DFT results

* hcp Pt (P63/mmc): GFN1-xTB (tight binding) (remark: doubtful: it relaxed to a cell whose proportions differ from the given one's by over 8%) unit-cell volume 35.27 Å³, number of atoms in the cell 2
* rhombohedral SnWS$_4$ (R3m, No. 160): rVV10 unit-cell volume (hexagonal axes) 376.6 Å³, number of formula units Z 3, volume per atom 20.92 Å³
* tetragonal HfTa$_2$Si$_2$ (P4/mbm, No. 127): MACE-MPA-0 (machine-learned potential) unit-cell volume (10 atoms) 161.7 Å³
* monoclinic K$_2$CaSnI$_6$ (P2$_1$/m, No. 11): r2SCAN unit-cell volume (Z = 2) 1087 Å³
* monoclinic Rb$_2$CeO$_3$ (C2/m, No. 12): r2SCAN unit-cell volume 460.3 Å³, number of atoms in the cell 24
* tetragonal GaSn$_2$Bi (I$\bar{4}$2d, No. 122): r2SCAN+rVV10 unit-cell volume (Z = 4) 534.1 Å³
* cubic Cs$_3$SeO$_4$H (P$\bar{4}$3m, No. 215): SG4 unit-cell volume 228.2 Å³, number of atoms in the cell 9
* La2Pd4SnSb3 (P-4m2): r2SCAN unit-cell volume (Z = 1) 228.3 Å³
* monoclinic RbCoO$_2$ (P2$_1$/c, No. 14): r2SCAN+U unit-cell volume 281.4 Å³, number of formula units Z 4
* AcSF (P4/nmm): r2SCAN unit-cell volume (Z = 2) 126.4 Å³
* monoclinic Gd$_2$Si$_2$O$_7$ (P2$_1$/c, No. 14): r2SCAN unit-cell volume 521.8 Å³, number of formula units Z 4, volume per atom 11.86 Å³
* trigonal Al$_2$WO$_6$ (P$\bar{3}$1m, No. 162): r2SCAN unit-cell volume 83.70 Å³, number of formula units Z 1
* rhombohedral Ru$_2$NiAg (R$\bar{3}$m, No. 166): PET-OMat-S (machine-learned potential) unit-cell volume (hexagonal axes) 168.2 Å³, number of atoms in the cell 12
* tetragonal AgYPo$_2$ (P4/mmm, No. 123): PBEsol unit-cell volume 118.2 Å³, number of formula units Z 1
* SiGe4C (P3m1): LDA unit-cell volume (Z = 1) 107.3 Å³, volume per atom 17.89 Å³
* hexagonal Mg$_2$NiSi (P6$_3$/mmc, No. 194): r2SCAN unit-cell volume (8 atoms) 124.6 Å³